First-principles data

Q: What does r2SCAN+U give for orthorhombic Ni₅FeO₁₀B₂ (Pmc2₁)?
A: The field gradient Vzz (Fe) is 5.52 ×10²¹ V/m² and the field gradient's asymmetry (Fe) is 0.78.

Task: estimate the r2SCAN+rVV10 result for rhombohedral U₃SrCs₂Se₈ (R3m).
Answer: field gradient Vzz (Sr) 3.55 ×10²¹ V/m², field gradient's asymmetry (Sr) 0.00, quadrupole coupling size (Sr) 26.2 MHz and highest NQR line (Sr) 4.36 MHz

Q: What does r²SCAN give for orthorhombic Zn₂Y₂GeSi (Pmmn)?
A: The field gradient Vzz (Y) is 1.01 ×10²¹ V/m², the field gradient's asymmetry (Y) is 0.02, the field gradient Vzz (Ge) is 0.51 ×10²¹ V/m², the field gradient's asymmetry (Ge) is 0.24, the quadrupole coupling size (Ge) is 2.42 MHz and the highest NQR line (Ge) is 0.401 MHz.

Q: What does r²SCAN give for hexagonal Al₃ZnMg₃Ge₂ (P6̄2m)?
A: The field gradient Vzz (Mg) is 0.26 ×10²¹ V/m², the field gradient's asymmetry (Mg) is 0.04, the quadrupole coupling size (Mg) is 1.27 MHz, the highest NQR line (Mg) is 0.381 MHz, the field gradient Vzz (Zn) is -1.06 ×10²¹ V/m² and the field gradient's asymmetry (Zn) is 0.00.

Q: What does r²SCAN give for tetragonal Au₈Ni₄La (I4/mmm)?
A: The field gradient Vzz (La) is 2.08 ×10²¹ V/m², the field gradient's asymmetry (La) is 0.03, the quadrupole coupling size (La) is 10.4 MHz, the highest NQR line (La) is 2.22 MHz, the field gradient Vzz (Ni) is 3.68 ×10²¹ V/m² and the field gradient's asymmetry (Ni) is 0.91.

Q: What does r2SCAN+rVV10 give for TlTbSe2 (R-3m)?
A: The field gradient Vzz (Tl) is -6.09 ×10²¹ V/m², the field gradient's asymmetry (Tl) is 0.00, the field gradient Vzz (Se) is 2.56 ×10²¹ V/m² and the field gradient's asymmetry (Se) is 0.00.

Task: estimate the r2SCAN+rVV10 result for orthorhombic GaNa₃Br₄ (Cmmm).
Answer: field gradient Vzz (Ga) 0.22 ×10²¹ V/m², field gradient's asymmetry (Ga) 0.35, quadrupole coupling size (Ga) 0.928 MHz and highest NQR line (Ga) 0.473 MHz

Task: estimate the r²SCAN result for tetragonal Ga₈Au₄SrSi (P4mm).
Answer: field gradient Vzz (Sr) 4.42 ×10²¹ V/m², field gradient's asymmetry (Sr) 0.00, quadrupole coupling size (Sr) 32.6 MHz, highest NQR line (Sr) 5.43 MHz, field gradient Vzz (Si) -1.93 ×10²¹ V/m² and field gradient's asymmetry (Si) 0.00